DFT results

Q: What does DFT (r2SCAN) give for LiLa2RuO6 (lithium lanthanum ruthenium oxide) (space group C2/m)?
A: The volume of the unit cell is 241.8 Å³, the number of formula units Z is 2 and the volume per atom is 12.09 Å³.

Task: estimate the DFT-PBEsol result for the Sr-Ca-Cd-Al compound Sr4CaCdAl14 (space group I-42m).
Answer: volume of the unit cell (40 atoms) 923.2 Å³ and volume per atom 23.08 Å³

Task: estimate the DFT-PBE result for Sc3NbN4 (scandium niobium nitride) (space group Pm-3m).
Answer: volume of the unit cell 88.64 Å³ and number of atoms in the cell 8

Task: estimate the DFT (r2SCAN) result for the Ba-Ag-Zn-Al compound Ba2AgZn2Al (space group Ibam).
Answer: volume of the unit cell (Z = 4) 692.2 Å³

Task: estimate the r²SCAN+SOC result for zinc-blende SiGe.
Answer: volume of the unit cell (8 atoms) 171.3 Å³ and volume per atom 21.41 Å³

Task: estimate the DFT-PBE result for the La-Rh compound La7Rh3 (space group P6_3mc).
Answer: volume of the unit cell (20 atoms) 592.5 Å³

Task: estimate the DFT (LDA) result for the Ni-Cu-Al compound NiCuAl2 (space group Fm-3m).
Answer: volume of the unit cell (16 atoms) 189.9 Å³

Q: What does r²SCAN+rVV10 give for LiAgMgTe2 (space group Pmc21)?
A: The volume of the unit cell (Z = 2) is 267.9 Å³.

Q: What does DFT (r2SCAN) give for CsCu5AuP2 (cesium copper gold phosphide) (space group P3m1)?
A: The volume of the unit cell (9 atoms) is 157.6 Å³.

Task: estimate the DFT-PBE result for cubic La2O3 (space group Ia-3).
Answer: volume of the unit cell (Z = 16) 1485 Å³

Task: estimate the r²SCAN+rVV10 result for Na2LaSbSe4 (space group P2/m).
Answer: volume of the unit cell 213.8 Å³ and number of atoms in the cell 8

Q: What does DFT (r2SCAN) give for the Zr-Ru compound Zr4Ru (space group I4/m)?
A: The volume of the unit cell is 207.2 Å³ and the number of atoms in the cell is 10.

Q: What does CHGNet 0.3.0+D3(BJ) (machine-learned potential) give for 3R-MoSe2 (space group R3m)?
A: The volume of the unit cell (hexagonal axes) is 178.3 Å³ and the number of formula units Z is 3.

Q: What does DFT-PBEsol give for AgScS2 (space group I-42d)?
A: The volume of the unit cell (Z = 4) is 371.7 Å³ and the volume per atom is 23.23 Å³.

Task: estimate the PET-OMat-S (machine-learned potential) result for the Mo-Rh-Ga compound MoRh2Ga (space group I4/mmm).
Answer: volume of the unit cell 116.3 Å³, number of formula units Z 2 and volume per atom 14.54 Å³

Task: estimate the hybrid DFT (HSE06) result for the Hf-Pb compound Hf3Pb2 (space group P4/mbm).
Answer: volume of the unit cell 231.0 Å³ and number of formula units Z 2

Task: estimate the SevenNet-l3i5 (machine-learned potential) result for BiRuAl2O6 (bismuth ruthenium aluminum oxide) (space group R3).
Answer: volume of the unit cell (hexagonal axes) 320.2 Å³, number of formula units Z 3 and volume per atom 10.67 Å³

Task: estimate the r²SCAN+rVV10 result for RbCuSiS3 (space group C2/m).
Answer: volume of the unit cell (24 atoms) 613.2 Å³

Task: estimate the hybrid DFT (HSE06) result for CaCo2O6 (space group P-31m) (remark: doubtful: the cells may be in different spin or electronic states, so their differences needn't come from the stated change).
Answer: volume of the unit cell (Z = 1) 101.2 Å³

Task: estimate the DFT-PBEsol result for CaIrB (calcium iridium boride) (space group C2/m).
Answer: volume of the unit cell 422.9 Å³ and number of formula units Z 8

Q: What does optB86b-vdW give for CrSe2 (space group P-3m1)?
A: The volume of the unit cell is 59.58 Å³ and the number of atoms in the cell is 3.

Q: What does DFT (r2SCAN) give for TaCoRu2 (space group Fm-3m)?
A: The volume of the unit cell (16 atoms) is 228.2 Å³.

Q: What does DFT (r2SCAN) give for Ca5PuS6 (space group C2/m)?
A: The volume of the unit cell is 558.0 Å³ and the number of atoms in the cell is 24.

Q: What does DFT-PBEsol give for ZrNi2Si2 (space group Fmmm)?
A: The volume of the unit cell (20 atoms) is 268.4 Å³ and the volume per atom is 13.42 Å³.

Task: estimate the DFT (LDA) result for the Y-Pt-Au-Al compound Y2Pt3AuAl2 (space group P3m1).
Answer: volume of the unit cell 145.7 Å³, number of formula units Z 1 and volume per atom 18.21 Å³

Q: What does DFT (r2SCAN) give for Pb2SeO4F2 (space group C2/c)?
A: The volume of the unit cell is 546.3 Å³ and the number of formula units Z is 4.

Task: estimate the SevenNet-l3i5 (machine-learned potential) result for CoNiO3 (cobalt nickel oxide) (space group R3c).
Answer: volume of the unit cell (hexagonal axes) 275.9 Å³ and number of formula units Z 6

Task: estimate the DFT (r2SCAN) result for Mg4HgPbSe4Te2 (space group Cm).
Answer: volume of the unit cell (Z = 2) 735.7 Å³

Q: What does SevenNet-0 (machine-learned potential) give for Sn2AsS (space group R-3m)?
A: The volume of the unit cell (hexagonal axes) is 293.0 Å³ and the number of formula units Z is 3.

Q: What does DFT (r2SCAN) give for Al8SiCN4S2 (space group Amm2)?
A: The volume of the unit cell is 440.3 Å³ and the number of atoms in the cell is 32.

Task: estimate the rev-vdW-DF2 result for PbCdSnTe4 (space group R3m).
Answer: volume of the unit cell (hexagonal axes) 660.4 Å³ and number of formula units Z 3

Task: estimate the DFT (r2SCAN) result for VWO4 (vanadium tungsten oxide) (space group I4_1md).
Answer: volume of the unit cell 251.1 Å³ and number of atoms in the cell 24